Computed values

monoclinic nickel metavanadate (NiV2O6) [C2/m] was studied in r²SCAN+U+rVV10, where its shear modulus equals 55 GPa and its Young's modulus equals 139 GPa.

monoclinic Sc2Pt2Ga3Al [Cm] was studied in DFT (r2SCAN), where its shear modulus equals 60.2 GPa, its Young's modulus equals 156 GPa, its Poisson ratio equals 0.30, its density equals 8.77 g/cm³, its hydrostatic bulk modulus equals 127 GPa and its universal anisotropy index equals 0.76.

Within r²SCAN+rVV10, orthorhombic Ba4Ag3Zn [Pmm2] is found to have a shear modulus of 9 GPa and a Young's modulus of 23 GPa.

Within DFT (r2SCAN), tetragonal MgRh2Al [P4/mmm] is found to have a shear modulus of 95.7 GPa, a Young's modulus of 240 GPa, a Poisson ratio of 0.25, a density of 7.68 g/cm³, a hydrostatic bulk modulus of 163 GPa and a universal anisotropy index of 0.03.

monoclinic titanium trisulfide (TiS3) [P21/m] was studied in r²SCAN+rVV10, where its shear modulus equals 27.5 GPa, its Young's modulus equals 68.4 GPa, its Poisson ratio equals 0.24, its density equals 3.22 g/cm³, its hydrostatic bulk modulus equals 39.2 GPa and its universal anisotropy index equals 2.8. Measurements on it find a density of 3.22 g/cm³ (pycnometry).

tetragonal Sr3YAg4 [P4/mmm] was studied in DFT (r2SCAN), where its shear modulus equals 17.0 GPa, its Young's modulus equals 44.2 GPa, its Poisson ratio equals 0.30, its density equals 5.80 g/cm³, its hydrostatic bulk modulus equals 37.4 GPa and its universal anisotropy index equals 0.04.

Within DFT (r2SCAN), tetragonal Sr2Pd3CuAs4 [P-4m2] is found to have a shear modulus of 31.2 GPa, a Young's modulus of 84.0 GPa, a Poisson ratio of 0.35, a density of 7.22 g/cm³, a hydrostatic bulk modulus of 91.6 GPa and a universal anisotropy index of 0.28.

Within DFT (r2SCAN), tetragonal Sc4Rh3Cu [P4/mmm] is found to have a shear modulus of 58.4 GPa, a Young's modulus of 153 GPa, a Poisson ratio of 0.31, a density of 6.87 g/cm³, a hydrostatic bulk modulus of 132 GPa and a universal anisotropy index of 0.07.